DFT results

formula; symmetry; system; functional; a [angstrom]; cell length c [angstrom]; mean dopant-site bond length (CN = 4) [angstrom]; ΔV_atom/V_atom [%]
InGa3TeS3; P3m1; Zn(Ga) defect (site 1 of 3), 1 of 12 replaced; r²SCAN+D3(BJ); 3.781; 15.86; 2.394; -1.422